First-principles data

DFT-PBEsol predicts that BaB2SiS6 (P1) has a calculated VBM–CBM gap of 2.54 eV.

DFT-HSE06 gives Ca2Ni4SbAs3 (P-4m2) a calculated VBM–CBM gap of 0.00 eV.

r²SCAN+rVV10 predicts that Ba2MnInS5 (barium manganese indium sulfide) (Cmc2_1) has a calculated VBM–CBM gap of 0.31 eV.

DFT-HSE06 gives cuprite dicopper oxide (biaxially strained by +1.5% in the (111) plane) a calculated VBM–CBM gap of 2.00 eV. In the lab, unstrained Cu2O (Pn-3m) shows a band gap of 2.2 eV (direct).

DD-r²SCANH gives Ba2S3 (barium sulfide) (Cmc2_1) a calculated VBM–CBM gap of 3.36 eV.

DFT-r2SCAN gives intermetallic SrGa3Al (I4mm) a calculated VBM–CBM gap of 0.00 eV.

DFT-HSE06 predicts that Sr4InP (C2/c) has a calculated VBM–CBM gap of 0.00 eV.

DFT-r2SCAN predicts that Mg5CdO6 (magnesium cadmium oxide) (Amm2) has a calculated VBM–CBM gap of 2.04 eV.

DFT-HSE06 gives In2SeS (Pmn21) (2 + 2 superlattice) a calculated VBM–CBM gap of 1.89 eV.

DFT-r2SCAN gives Ti3VW2Rh3Ga3 (Imm2) (remark: not the ground state) a calculated VBM–CBM gap of 0.00 eV.

DFT-HSE06 predicts that LiSbN2 (I4_1/amd) has a calculated VBM–CBM gap of 1.98 eV.

sX-LDA predicts that FeTa2O6 (C2/m) has a calculated VBM–CBM gap of 2.44 eV.